compound  space group  system  method  remark  result
SrAlSi  P63/mmc  -  r²SCAN  -  imaginary dielectric function ε_2 (interband only) at 3 eV 12; imaginary dielectric function ε_2 (interband only) at 5 eV 6.4
substitutional Zr on the Pt site at the PtSi(110)/Si0.5Ge0.5(111) interface  -  0.63×10¹⁴ atoms/cm²  r²SCAN  another sort of site lies lower; the Fermi level reaches a band edge; an idealized interface; this method failed its lab check  ΔSBH for electrons (doped − undoped) -0.01 eV
orthorhombic ZnGeN2(010) on top of cubic SrMnO3(100)  -  -  r2SCAN+rVV10  -  ideal work of separation (W_sep) 3.09 J/m2; shortest interatomic distance across the interface 1.87 Å; interface dipole Δ -0.74 eV
Rb4BaGe3O9  #5  -  r²SCAN  -  electric field gradient (EFG) V_zz at barium nuclei -7.94 ×10²¹ V/m²; η_Q(Ba) 0.42; magnitude of the Ba quadrupole coupling constant 45.3 MHz; highest Ba NQR frequency 23.3 MHz
Ga4Se5S  #8  -  r²SCAN  -  electron effective mass 0.27 m_e
SmSF  #129  -  r2SCAN + SOC  -  σ_aa/τ at zero doping and T = 900 K 0.00049 ×10¹⁸ per Ω m s; intrinsic c-axis conductivity normalised by the relaxation time τ at 900 K 0.00014 ×10¹⁸ per Ω m s
orthorhombic PtGe(001) on top of orthorhombic HfGe2(010)  -  -  r2SCAN+rVV10  -  ideal work of separation (W_sep) 2.58 J/m2; shortest interatomic distance across the interface 2.58 Å; contact potential difference V_CPD 0.949 eV
LaZn  #63  -  r²SCAN  -  electric field gradient (EFG) V_zz at zinc nuclei 5.56 ×10²¹ V/m²; η_Q(Zn) 0.03; magnitude of the Zn quadrupole coupling constant 16.4 MHz; highest Zn NQR frequency 4.92 MHz
Rh8Pt  #139  -  r²SCAN  -  width of the hyperbolic region 0.00 eV; absorptive part ε_2 of the interband dielectric function averaged from 800 to 2500 nm 62
V3Pd  #65  -  r²SCAN  -  spectral reflectance R(λ) at 450 nm 56 %; spectral reflectance R(λ) at 550 nm 60 %; spectral reflectance R(λ) at 633 nm 61 %; spectral reflectance R(λ) at 650 nm 61 %
Mg2AuGa2  #12  -  r²SCAN  -  reflectance trough wavelength 620 nm; reflectivity at the bottom of the spectral dip 65 %
Ag2In2TeSe3  C2  holes  r2SCAN + SOC  The undoped crystal's own electrons and holes change the coefficient by 10 μV/K or more up to 10¹⁸ per cm³ at 600 K and up to 10¹⁹ at 900 K, and the second set's often at heavier doping and lower temperature too. Those values, of which some even have their sign reversed, hang on the gap, and on giving electrons and holes the same relaxation time. r2SCAN usually makes a gap too narrow. HSE06 gives these bands a gap of 0.85 eV  thermopower S with 1e+18 carriers/cm³ at 900 K -147 μV/K; thermopower S with 1e+19 carriers/cm³ at 900 K 274 μV/K; thermopower S with 1e+20 carriers/cm³ at 900 K 281 μV/K; thermopower S with 1e+21 carriers/cm³ at 900 K 130 μV/K